Calculated properties

crystal & symmetry & functional & result \\
\hline
MgHfIrTl & F-43m & PBEsol+D3(BJ)-ATM & unit cell volume 277.0 Å³; number of formula units Z 4 \\
Tl2SnSeTe & P21/m & PBEsol & unit cell volume (10 atoms) 316.4 Å³ \\
TaSiC$_{2}$ & Pmm2 & MACE-MPA-0 (machine-learned potential) & unit cell volume 45.74 Å³; number of formula units Z 1 \\
LiRuP & P4/nmm & r2SCAN & unit cell volume 91.50 Å³; number of formula units Z 2 \\
Ba4Zr3Te10 & I4/mmm & PBEsol & unit cell volume 1211 Å³; number of formula units Z 2; volume per atom 35.61 Å³ \\
YMnRuGe$_{2}$ & F222 & r2SCAN & unit cell volume (Z = 4) 347.9 Å³; volume per atom 17.39 Å³ \\
Ce1 P2 Ru2 & I4/mmm, #139 & r2SCAN & unit cell volume (Z = 2) 161.5 Å³; volume per atom 16.15 Å³ \\
B19 TiAu & - & EAM (force field) & unit cell volume 71.68 Å³; number of atoms in the cell 4 \\
Ca$_{4}$Te$_{3}$Se & Pm$\bar{3}$m & MACE-MPA-0 (machine-learned potential) & unit cell volume 250.3 Å³; number of atoms in the cell 8; volume per atom 31.29 Å³ \\
K$_{2}$PtC$_{2}$ & P$\bar{3}$m1 & PBEsol & unit cell volume (5 atoms) 115.8 Å³ \\
Sc$_{2}$ZrGeO$_{7}$ & Cmc2$_{1}$ & SevenNet-0+D3(BJ) (machine-learned potential) & unit cell volume 522.4 Å³; number of formula units Z 4 \\
SnGeO4 & I41md & PBEsol & unit cell volume 260.1 Å³; number of formula units Z 4 \\